Simulation summary

Within r²SCAN+rVV10 with HSE06 band edges, substitutional Sn on the Bi site in Bi6TeO12 (R-3, No. 148) (optimal growth conditions for forming the defect) is found to have a formation energy in the +1 charge state with the Fermi level at the valence band maximum of -0.22 eV, a formation energy in the 0 charge state with the Fermi level at the valence band maximum of 2.33 eV and a formation energy in the -1 charge state with the Fermi level at the valence band maximum of 4.30 eV.
Within r²SCAN with HSE06 band edges, Y on the Ga site in GaY3S6 (Cmc2_1, No. 36) (optimal growth conditions for forming the defect) is found to have a formation energy in the 0 charge state with the Fermi level at the valence band maximum of 1.43 eV, a formation energy in the -1 charge state with the Fermi level at the valence band maximum of 4.62 eV and a formation energy in the -2 charge state with the Fermi level at the valence band maximum of 6.75 eV.
Within r²SCAN with HSE06 band edges, substitutional C on the O site in WSb2O6 (P-1, No. 2) (2i, frac. coords. 0.02 0.74 0.94, growth conditions minimizing the defect's E_form) is found to have a formation energy in the +4 charge state with the Fermi level at the valence band maximum of -3.11 eV, a formation energy in the +2 charge state with the Fermi level at the valence band maximum of 0.63 eV, a formation energy in the -1 charge state with the Fermi level at the valence band maximum of 6.55 eV and a formation energy in the -2 charge state with the Fermi level at the valence band maximum of 7.87 eV.
A missing F atom in trigonal potassium hexafluorogermanate (optimal growth conditions for forming the defect) was studied in r²SCAN with HSE06 band edges, where its formation energy in the +1 charge state with the Fermi level at the valence band maximum equals -4.18 eV, its formation energy in the 0 charge state with the Fermi level at the valence band maximum equals 1.48 eV and its formation energy in the -1 charge state with the Fermi level at the valence band maximum equals 7.69 eV.
Interstitial Ga in Mg2GaPN4 (Pmn21) (in the growth that favours it most) was studied in r²SCAN with HSE06 band edges (remark: further charges may be stable), where its formation energy in the +1 charge state with the Fermi level at the valence band maximum equals 3.75 eV and its formation energy in the 0 charge state with the Fermi level at the valence band maximum equals 7.74 eV.
Interstitial Na in Na6MgS4 (P63mc) (in the growth that favours it most) was studied in r²SCAN with HSE06 band edges, where its formation energy in the +1 charge state with the Fermi level at the valence band maximum equals -2.29 eV and its formation energy in the 0 charge state with the Fermi level at the valence band maximum equals 1.21 eV.
Within r²SCAN with HSE06 band edges, a missing O atom in cotunnite hafnium oxide (Wyckoff position 4c at (0.48, 0.25, 0.84), growth conditions giving the defect its lowest formation energy) (remark: further charges may be stable) is found to have a formation energy in the +2 charge state with the Fermi level at the valence band maximum of -6.80 eV, a formation energy in the +1 charge state with the Fermi level at the valence band maximum of -3.18 eV and a formation energy in the 0 charge state with the Fermi level at the valence band maximum of 0.49 eV.
Substitutional Al on the Mg site in Cd3Mg2TeS4 (I-4m2, No. 119) (optimal growth conditions for forming the defect) was studied in r²SCAN+rVV10 with HSE06 band edges, where its formation energy in the +1 charge state with the Fermi level at the valence band maximum equals -0.94 eV and its formation energy in the 0 charge state with the Fermi level at the valence band maximum equals 0.79 eV.
Substitutional C on the O site in spinel zinc rhodium oxide (optimal growth conditions for forming the defect) was studied in r²SCAN with HSE06 band edges, where its formation energy in the -2 charge state with the Fermi level at the valence band maximum equals 8.13 eV.
Cl on O's site in Bi3Al5O12 (Ia-3d) (in the growth that favours it most) was studied in r²SCAN with HSE06 band edges, where its formation energy in the +1 charge state with the Fermi level at the valence band maximum equals 1.42 eV and its formation energy in the -1 charge state with the Fermi level at the valence band maximum equals 8.56 eV.
Substitutional Co on the Ti site in rutile (titanium dioxide) (optimal growth conditions for forming the defect) was studied in r²SCAN with HSE06 band edges, where its formation energy in the +1 charge state with the Fermi level at the valence band maximum equals 0.84 eV, its formation energy in the 0 charge state with the Fermi level at the valence band maximum equals 1.39 eV, its formation energy in the -1 charge state with the Fermi level at the valence band maximum equals 2.36 eV, its formation energy in the -2 charge state with the Fermi level at the valence band maximum equals 4.22 eV and its formation energy in the -3 charge state with the Fermi level at the valence band maximum equals 7.25 eV.
Within r²SCAN+rVV10 with HSE06 band edges, a missing Ga atom in AlGa2Sb3 (I-4m2, No. 119) (optimal growth conditions for forming the defect) is found to have a formation energy in the +1 charge state with the Fermi level at the valence band maximum of 2.69 eV, a formation energy in the 0 charge state with the Fermi level at the valence band maximum of 2.40 eV, a formation energy in the -1 charge state with the Fermi level at the valence band maximum of 2.41 eV, a formation energy in the -2 charge state with the Fermi level at the valence band maximum of 2.81 eV and a formation energy in the -3 charge state with the Fermi level at the valence band maximum of 3.48 eV.
Sm on Ba's site in Ba2HfO4 (I4/mmm) (in the growth that favours it most) was studied in r²SCAN with HSE06 band edges (remark: further charges may be stable), where its formation energy in the +1 charge state with the Fermi level at the valence band maximum equals -2.85 eV and its formation energy in the 0 charge state with the Fermi level at the valence band maximum equals 1.92 eV.
Within r²SCAN+rVV10 with HSE06 band edges, substitutional Mg on the La site in GaZnLa3Se7 (P6_3, No. 173) (optimal growth conditions for forming the defect) (remark: further charges may be stable) is found to have a formation energy in the 0 charge state with the Fermi level at the valence band maximum of 1.83 eV and a formation energy in the -1 charge state with the Fermi level at the valence band maximum of 2.28 eV.
Within r²SCAN+rVV10 with HSE06 band edges, a missing Mg atom in Mg3TeSe2 (Cc, No. 9) (4a site (0.03, 0.41, 0.02), most favorable growth conditions for the defect) is found to have a formation energy in the +4 charge state with the Fermi level at the valence band maximum of 2.14 eV, a formation energy in the +3 charge state with the Fermi level at the valence band maximum of 1.43 eV, a formation energy in the +2 charge state with the Fermi level at the valence band maximum of 1.29 eV, a formation energy in the +1 charge state with the Fermi level at the valence band maximum of 2.14 eV, a formation energy in the 0 charge state with the Fermi level at the valence band maximum of 2.66 eV and a formation energy in the -1 charge state with the Fermi level at the valence band maximum of 3.74 eV.
S vacancy in Ag2CdSnS4 (Pc) (site 2a at 0.37 0.15 1.0, in the growth that favours it most) was studied in r²SCAN+rVV10 with HSE06 band edges (remark: further charges may be stable), where its formation energy in the +2 charge state with the Fermi level at the valence band maximum equals 0.88 eV, its formation energy in the +1 charge state with the Fermi level at the valence band maximum equals 1.59 eV and its formation energy in the 0 charge state with the Fermi level at the valence band maximum equals 1.32 eV.
Substitutional Co on the Cu site in AlInCu2Se4 (I-42m, No. 121) (optimal growth conditions for forming the defect) was studied in r²SCAN with HSE06 band edges (remark: further charges may be stable), where its formation energy in the +1 charge state with the Fermi level at the valence band maximum equals -0.50 eV and its formation energy in the 0 charge state with the Fermi level at the valence band maximum equals 0.46 eV.
Within r²SCAN with HSE06 band edges, substitutional N on the O site in silver indium tungstate (AgInW2O8) (P2/c, No. 13) (Wyckoff position 4g (0.38, 0.12, 0.9), chemical potential limit giving the lowest defect formation energy) is found to have a formation energy in the +1 charge state with the Fermi level at the valence band maximum of 4.04 eV, a formation energy in the 0 charge state with the Fermi level at the valence band maximum of 4.46 eV and a formation energy in the -1 charge state with the Fermi level at the valence band maximum of 5.29 eV.
Tb on the Cs site in DyTb2Cs3S6 (C2/m, No. 12) (Wyckoff position 4g (0, 0.33, 0), chemical potential limit giving the lowest defect formation energy) was studied in r²SCAN+rVV10 with HSE06 band edges (remark: further charges may be stable), where its formation energy in the +2 charge state with the Fermi level at the valence band maximum equals -2.25 eV and its formation energy in the +1 charge state with the Fermi level at the valence band maximum equals 0.12 eV.
Within r²SCAN with HSE06 band edges, substitutional La on the Sr site in Cu2SrO4 (I4_1/a, No. 88) (μi fixed by the host's decomposition phases) (remark: further charges may be stable) is found to have a formation energy in the +1 charge state with the Fermi level at the valence band maximum of -1.93 eV.
Within r²SCAN with HSE06 band edges, a missing Sr atom in SnSr6O8 (Fm-3m, No. 225) (optimal growth conditions for forming the defect) is found to have a formation energy in the +2 charge state with the Fermi level at the valence band maximum of 2.68 eV, a formation energy in the +1 charge state with the Fermi level at the valence band maximum of 3.21 eV, a formation energy in the -1 charge state with the Fermi level at the valence band maximum of 4.41 eV and a formation energy in the -2 charge state with the Fermi level at the valence band maximum of 6.06 eV.
Si on Al's site in Al4SiC4 (P63mc) (site 2a at 0 0 0, in the growth that favours it most) was studied in r²SCAN with HSE06 band edges (remark: further charges may be stable), where its formation energy in the +1 charge state with the Fermi level at the valence band maximum equals -1.32 eV and its formation energy in the 0 charge state with the Fermi level at the valence band maximum equals 0.59 eV.
Se on As's site in SrGa2As2 (P2/m) (site 2n at 0.26 0.5 0.53, in the growth that favours it most) was studied in r²SCAN with HSE06 band edges, where its formation energy in the +1 charge state with the Fermi level at the valence band maximum equals 1.18 eV, its formation energy in the 0 charge state with the Fermi level at the valence band maximum equals 2.00 eV and its formation energy in the -1 charge state with the Fermi level at the valence band maximum equals 2.83 eV.
Within r²SCAN+rVV10 with HSE06 band edges, substitutional Co on the Mg site in CdMgTeSe (R3m, No. 160) (optimal growth conditions for forming the defect) is found to have a formation energy in the 0 charge state with the Fermi level at the valence band maximum of 0.45 eV and a formation energy in the -1 charge state with the Fermi level at the valence band maximum of 1.89 eV.